{"formula": "TaNb₃Se₂", "sg": "P4mm, tetragonal", "case": "under biaxial strain of +1.5% in the (001) plane", "xc": "HSE06+D3(BJ)", "lowest q = 0 optical phonon frequency ν_opt (minus sign if imaginary) [1/cm]": 62.87}
{"formula": "α-Ti", "sg": "P63/mmc", "case": "+3% shear strain between [11-20] and [1-100]", "xc": "GFN1-xTB (tight binding)", "lowest q = 0 optical phonon frequency ν_opt (minus sign if imaginary) [1/cm]": 151.2}
{"formula": "GeSi₃", "sg": "P4̄m2, tetragonal", "case": "under biaxial strain of -1.5% in the (001) plane", "experimental value": "Si0.75Ge0.25 (alloy, amorphous): thermal conductivity = 0.76 W/(m K) (298 K, cross-plane, sputtered film), thermal conductivity = 0.76 W/(m K) (film, differential 3-omega)", "xc": "r2SCAN meta-GGA", "lowest q = 0 optical phonon frequency ν_opt (minus sign if imaginary) [1/cm]": 130.0, "Tr(κL)/3 at room temperature [W/m·K]": 92.70, "in-plane (⊥ c) lattice thermal conductivity at room temperature [W/m·K]": 96.57, "κL along the c axis at room temperature [W/m·K]": 84.95, "average κL at room temperature (isotopically pure) [W/m·K]": 103.7}
{"formula": "Cd₂HgZnS₄", "sg": "R3m, rhombohedral", "xc": "r2SCAN meta-GGA", "lowest q = 0 optical phonon frequency ν_opt (minus sign if imaginary) [1/cm]": 23.41, "in-plane (⊥ c) lattice thermal conductivity at room temperature [W/m·K]": 2.523}